First-principles data

r2SCAN+rVV10 run on HoPSe4 (space group P-1) finished: cell volume = 319.9 Å³, number of formula units Z = 2
MACE-MPA-0+D3(BJ) (machine-learned potential) run on ZrAl2SrO6 (space group R32) finished: cell volume V (hexagonal axes, 30 atoms) = 308.9 Å³
r2SCAN+rVV10 run on WIn24As7Te24 (space group Cm) finished: unit cell volume (Z = 2) = 3696 Å³, volume per atom = 33.00 Å³
DFT (PBEsol) run on AlInPSb (space group R3m) finished: volume of the conventional unit cell (hexagonal axes) = 326.4 Å³, number of formula units Z = 3
RPBE run on D023 zirconium trialuminide (space group I4/mmm) finished: unit cell volume (16 atoms) = 284.8 Å³
TPSSh run on TlAg2CsSe2 (space group P-3m1) finished: unit cell volume = 175.5 Å³, number of formula units Z = 1
r2SCAN+rVV10 run on AgNaCsSb (space group P-3m1) finished: unit cell volume = 257.1 Å³, number of formula units Z = 2
rev-vdW-DF2 run on HfCaNa2Te4 (space group P2/m) finished: unit cell volume (Z = 1) = 240.3 Å³
r2SCAN+U run on CuLi5O3 (space group Imm2) finished: conventional cell volume (18 atoms) = 153.9 Å³
r2SCAN meta-GGA run on AlRh4Mn2Sb (space group P4/mmm) finished: cell volume = 115.9 Å³, number of atoms in the cell = 8
r2SCAN meta-GGA run on In3Ni2Ti3 (space group P-62m) finished: unit-cell volume = 134.0 Å³, number of formula units Z = 1, volume per atom = 16.76 Å³
SCAN run on Ti3Fe4Sn (space group P4/mmm) finished: unit cell volume = 105.2 Å³, number of atoms in the cell = 8
DFT (PBEsol) run on B2 RhTi (space group Pm-3m) finished: unit-cell volume (2 atoms) = 28.92 Å³
PET-MAD-S 1.6 (machine-learned potential) run on SnBePSb (space group Cc) finished: cell volume V = 377.0 Å³, number of atoms in the cell = 16
PBEsol+D3(BJ)-ATM run on tetradymite-type Sb2SeTe2 (space group R-3m) finished: unit cell volume (hexagonal axes, Z = 3) = 424.7 Å³
r2SCAN meta-GGA run on AgZnPd4Ca4 (space group C2/m) finished: cell volume = 429.9 Å³, number of formula units Z = 2, volume per atom = 21.50 Å³
DFT (PBEsol) run on SrCaAu2 (space group Fm-3m) finished: cell volume = 394.7 Å³, number of formula units Z = 4
r2SCAN meta-GGA run on L12 PbPt3 (space group Pm-3m) finished: unit cell volume = 68.53 Å³, number of atoms in the cell = 4
r2SCAN meta-GGA run on RhPtBa2N2 (space group Pmmm) finished: unit cell volume (Z = 1) = 124.7 Å³
PET-OMat-S (machine-learned potential) run on BiAgSCl2 (space group Cmcm) finished: cell volume V (Z = 4) = 503.0 Å³
r2SCAN+rVV10 run on antimony(III) telluride (space group P63mc) finished: cell volume V = 330.5 Å³, number of atoms in the cell = 10
SevenNet-0 (machine-learned potential) run on CsCu2I3 (space group Cmcm) (remark: doubtful: it relaxed to a cell whose proportions differ from the given one's by over 8%) finished: cell volume V (Z = 4) = 935.8 Å³
r2SCAN meta-GGA run on TaAl2CaS6 (space group P-1) finished: cell volume V = 946.4 Å³, number of formula units Z = 4, volume per atom = 23.66 Å³
revPBE0 run on AlCsSi (space group P63/mmc) finished: volume of the conventional unit cell = 198.9 Å³, number of formula units Z = 2, volume per atom = 33.15 Å³